## ordered CdSe0.25Te0.75 (space group I-42m, tetragonal)
MACE-MPA-0 (machine-learned potential) results
volume of the conventional unit cell: 559.4 Å³
number of atoms in the cell: 16

## CrMn2Ni9 (space group P4/mmm)
DFT (r2SCAN) results
volume of the conventional unit cell (12 atoms): 133.2 Å³

## NiAs-type NiBi (space group P63/mmc)
AM05 results
volume of the conventional unit cell: 76.37 Å³
number of atoms in the cell: 4

## CsTaCl3 (space group P63/mmc)
PET-MAD-S 1.6 (machine-learned potential) results
volume of the conventional unit cell (Z = 2): 274.0 Å³

## Ga2SbP2As (space group Pmm2)
DFT (r2SCAN) results
volume of the conventional unit cell: 291.1 Å³
number of formula units Z: 2

## Al2 Sc1 Zn2 (space group I4/mmm, tetragonal)
DFT (r2SCAN) results
volume of the conventional unit cell (10 atoms): 170.4 Å³
volume per atom: 17.04 Å³

## Mo2 S1 Se4 Te1 W1 (space group Cm, monoclinic)
r²SCAN+rVV10 results
volume of the conventional unit cell (Z = 2): 380.9 Å³

## Al1 Mn5 (space group Cmmm, orthorhombic)
DFT (PBEsol) results
volume of the conventional unit cell (12 atoms): 132.7 Å³

## Hf3 Ir2 Os4 Sc3 (space group Pmm2, orthorhombic)
DFT (r2SCAN) results
volume of the conventional unit cell: 201.7 Å³
number of formula units Z: 1

## Au1 Cu3 Sn6 (space group R-3m, rhombohedral)
hybrid DFT (HSE06) results
volume of the conventional unit cell (hexagonal axes, Z = 3): 652.5 Å³

## Ge3Si (space group P3m1)
PET-OMat-S (machine-learned potential) results
volume of the conventional unit cell: 91.49 Å³
number of atoms in the cell: 4

## Co3 Ga2 Mn1 V2 (space group Pn-3m, cubic)
DFT (PBE) results
volume of the conventional unit cell (16 atoms): 190.7 Å³

## WMoC (space group P3m1)
PET-OMAD-S (machine-learned potential) results
volume of the conventional unit cell (3 atoms): 36.95 Å³
volume per atom: 12.32 Å³

## Al1 B1 N2 (space group P-6m2, hexagonal)
PET-MAD-S 1.6+D3(BJ) (machine-learned potential) results
volume of the conventional unit cell (4 atoms): 51.07 Å³

## Be1 C1 N2 (space group I-4m2, tetragonal)
DFT (r2SCAN) results
volume of the conventional unit cell: 75.76 Å³
number of atoms in the cell: 8
volume per atom: 9.470 Å³

## Hf1 Nb4 Se7 Te3 (space group P3m1, trigonal)
rev-vdW-DF2 results
volume of the conventional unit cell: 354.3 Å³
number of atoms in the cell: 15
volume per atom: 23.62 Å³

## NbTi3Si4 (space group Pmmm)
DFT (PBEsol) results
volume of the conventional unit cell (8 atoms): 115.8 Å³
volume per atom: 14.48 Å³

## Ba2 N3 P1 Ti2 (space group Imma, orthorhombic)
DFT (PBEsol) results
volume of the conventional unit cell (Z = 4): 561.8 Å³

## B6 N1 P5 (space group Pmm2, orthorhombic)
revM06 results
volume of the conventional unit cell: 125.3 Å³
number of atoms in the cell: 12

## Ge2 O3 (space group Pnma, orthorhombic)
rev-vdW-DF2 results
volume of the conventional unit cell: 248.5 Å³
number of formula units Z: 4
volume per atom: 12.43 Å³

## Mn1 P2 V1 (space group P-3m1, trigonal)
DFT (PBEsol) results
volume of the conventional unit cell (Z = 1): 49.65 Å³

## I4 Mn1 Pb1 (space group R-3m, rhombohedral)
PBE+D3(BJ) results
volume of the conventional unit cell (hexagonal axes, Z = 3): 657.8 Å³
volume per atom: 36.54 Å³

## Ag1 Cu1 Zn1 Zr1 (space group F-43m, cubic)
DFT (r2SCAN) results
volume of the conventional unit cell: 254.7 Å³
number of formula units Z: 4
volume per atom: 15.92 Å³

## AlB2-type VB2 (space group P6/mmm)
DFT (PBE) results
volume of the conventional unit cell: 23.55 Å³
number of atoms in the cell: 3